T′-La2CuO4 in I4/mmm
functional: PBEsol+DMFT
γ: 2.688 mJ/(mol K²)

Hf2Mo in I4/mmm, with the lattice vectors of Ti2Mo
functional: PBEsol+DMFT
γ: 9.087 mJ/(mol K²)

Y3RuAl3Sn2 in P-62m
functional: PBEsol+DMFT
γ: 10.125 mJ/(mol K²)

FeMo2Ta3(1 1 0) in P4/mmm, d_slab = 6.7 Å
functional: PBEsol+DMFT
γ: 18.768 mJ/(mol K²)

RuTa15 in Pm-3m
functional: PBEsol+DMFT
γ: 45.62 mJ/(mol K²)

VW4Ge3 in I4/mcm
functional: PBEsol+DMFT
γ: 10.712 mJ/(mol K²)

TiTaSe in P4/nmm
functional: PBEsol+DMFT
γ: 4.485 mJ/(mol K²)

Ni5AlSe2 in I4/mmm, +1.5% biaxial strain in the (001) plane
functional: PBEsol+DMFT
γ: 14.064 mJ/(mol K²)

K2LaO6Ru in Fm-3m
functional: PBEsol+DMFT
γ: 18.85 mJ/(mol K²)

TaV2 in Cmmm, uniaxial strain ∥ [100]: +1.6%
functional: PBEsol+DMFT
γ: 16.047 mJ/(mol K²)

NbSi2Ta2Zr in P4mm
functional: PBEsol+DMFT
γ: 6.588 mJ/(mol K²)

Co3NiAl4 in Im-3m, on the lattice of Co3PtAl4
functional: PBEsol+DMFT
γ: 28.280 mJ/(mol K²)

Mn5Ta in Cmmm
functional: PBEsol+DMFT
γ: 81.06 mJ/(mol K²)

Co2Zn2SnGe in Amm2
functional: PBEsol+DMFT
γ: 11.886 mJ/(mol K²)

In4Mo in Im-3m
functional: PBEsol+DMFT
γ: 1.140 mJ/(mol K²)

Al6CoIr5Ta4 in I-42m
functional: PBEsol+DMFT
γ: 38.11 mJ/(mol K²)

CrTa10V in C2/m
functional: PBEsol+DMFT
γ: 39.65 mJ/(mol K²)

Co10Cu2MoW3 in P4/mmm
functional: PBEsol+DMFT
γ: 55.47 mJ/(mol K²)

Ni2Pb4Zn in C2/m
functional: PBEsol+DMFT
γ: 9.394 mJ/(mol K²)

NbPt2 in Immm, +0.8% biaxial strain in the (001) plane
functional: PBEsol+DMFT
γ: 4.224 mJ/(mol K²)

CrFe2Ir12Ta in Pmm2
functional: PBEsol+DMFT
remark: not the ground state
γ: 90.40 mJ/(mol K²)

Ga5LuNi in P4/mmm, ε_biax = +1.5% in the (001) plane
functional: PBEsol+DMFT
γ: 6.132 mJ/(mol K²)

Cr5Fe3Mn3Si5 in R3m
functional: PBEsol+DMFT
γ: 123.01 mJ/(mol K²)

MoTa5 in Cmmm
functional: PBEsol+DMFT
γ: 15.828 mJ/(mol K²)